Calculated properties

Calculations on K3Na2LiPoO6 in Cc with r2SCAN meta-GGA yield a conventional cell volume of 782.6 Å³, a number of atoms in the cell of 52 and a volume per atom of 15.05 Å³.

With DFT (PBEsol), we obtain for IrTaTi2 in Ama2 a volume of the conventional unit cell of 250.6 Å³ and a number of formula units Z of 4.

Calculations on BiGeScTe4 in F222 with PET-OMat-S (machine-learned potential) yield a conventional cell volume (Z = 4) of 902.9 Å³.

With PBE0, we obtain for hematite (Fe2O3) a unit cell volume (hexagonal axes) of 300.9 Å³ and a number of formula units Z of 6.

Calculations on BaSrCeFeO6 in F-43m with r2SCAN+U yield a unit-cell volume of 570.8 Å³ and a number of atoms in the cell of 40.

Calculations on Hf6Bi2As in P-62m with r2SCAN meta-GGA yield a volume of the unit cell of 195.5 Å³ and a number of formula units Z of 1.

Calculations on CN2O2TmY in P3m1 with r2SCAN meta-GGA yield a volume of the conventional unit cell of 94.78 Å³ and a number of formula units Z of 1.

Calculations on SbAsO4 in Pnma with r2SCAN meta-GGA yield a volume of the conventional unit cell (Z = 4) of 370.3 Å³.

Calculations on MgCd4Se5 in I-4m2 with WC yield a volume of the unit cell of 560.9 Å³ and a number of atoms in the cell of 20.

With r2SCAN meta-GGA, we obtain for LiMgAlNb6O11 in P21/m a conventional cell volume (Z = 2) of 462.4 Å³.

Calculations on GeHfTi in R3m with DFT (PBEsol) yield a unit-cell volume (hexagonal axes, Z = 3) of 173.1 Å³.

Calculations on avicennite (O3Tl2) with HSE06 hybrid DFT yield a unit-cell volume (80 atoms) of 1172 Å³.